DFT results

[DFT-PBEsol] Pb6SnSTe6 (space group R3m): unit cell volume (hexagonal axes, 42 atoms) = 1339 Å³
[SOGGA] tetragonal BaIrSn (space group P4/nmm): unit cell volume (Z = 2) = 161.8 Å³
[DFT-r2SCAN] monoclinic Nb2O3 (space group C2/c): unit cell volume = 226.0 Å³, number of formula units Z = 4, volume per atom = 11.30 Å³
[DFT-PBEsol] Cd2SeTe (space group R3m): unit cell volume (hexagonal axes, 12 atoms) = 373.9 Å³
[DFT-HSE06] Hf2ZrAgN (space group P4/mmm): unit cell volume (Z = 1) = 86.70 Å³, volume per atom = 17.34 Å³
[DFT-r2SCAN] orthorhombic ScPt2In2 (space group Pmmn): unit cell volume (10 atoms) = 201.6 Å³, volume per atom = 20.16 Å³
[MACE-MPA-0 (machine-learned potential)] monoclinic Mg2CdZnTe4 (space group Cm): unit cell volume = 544.5 Å³, number of formula units Z = 2
[PET-OMAD-S+D3(BJ) (machine-learned potential)] orthorhombic BaSrCaAs2 (space group Cmc2_1) (remark: doubtful: it relaxed to a cell whose proportions differ from the given one's by over 8%): unit cell volume = 607.1 Å³, number of atoms in the cell = 20
[DFT-r2SCAN] monoclinic KBi5Nb4O18 (space group Cm): unit cell volume = 780.1 Å³, number of formula units Z = 2
[DFT-r2SCAN] orthorhombic Sc2SnSe (space group Cmcm): unit cell volume = 355.6 Å³, number of atoms in the cell = 16, volume per atom = 22.23 Å³
[DFT-r2SCAN] wurtzite ZnS: unit cell volume (4 atoms) = 78.29 Å³
[DFT-r2SCAN] Sc4Cu3Ag (space group P4/mmm): unit cell volume (8 atoms) = 141.5 Å³
[EAM (force field)] L12 Fe3Pd (space group Pm-3m): unit cell volume = 50.71 Å³, number of formula units Z = 1, volume per atom = 12.68 Å³
[DFT (LDA)] monoclinic LuCl2Br (space group C2/m): unit cell volume = 442.5 Å³, number of formula units Z = 4
[GAM] tetragonal Ti4W (space group I4/m): unit cell volume (Z = 2) = 168.7 Å³
[MACE-MPA-0 (machine-learned potential)] W4GaGeC2 (space group P-6m2): unit cell volume (Z = 1) = 104.3 Å³
[PET-MAD-S 1.6+D3(BJ) (machine-learned potential)] monoclinic AlB7N6P2 (space group Cm): unit cell volume = 348.4 Å³, number of atoms in the cell = 32, volume per atom = 10.89 Å³
[DFT-PBEsol] MoNiAl4 (space group I4/mmm): unit cell volume (12 atoms) = 203.3 Å³
[DFT (LDA)] tetragonal LaPd2AsP (space group I4mm): unit cell volume = 177.5 Å³, number of atoms in the cell = 10
[DFT-PBE] cubic ordered CaHf0.5Zr0.5O3 (space group Fm-3m): unit cell volume (40 atoms) = 558.7 Å³, volume per atom = 13.97 Å³
[B3PW91] rhombohedral CsNaLiAs (space group R3m): unit cell volume (hexagonal axes, Z = 3) = 400.0 Å³, volume per atom = 33.33 Å³
[SG4] orthorhombic Rb2KP (space group Cmcm): unit cell volume (16 atoms) = 602.6 Å³
[DFT-r2SCAN] orthorhombic GaAl3O6 (space group Pna2_1): unit cell volume = 368.4 Å³, number of formula units Z = 4
[DFT (LDA)] cubic TiO2 (space group Fd-3m): unit cell volume (Z = 8) = 572.0 Å³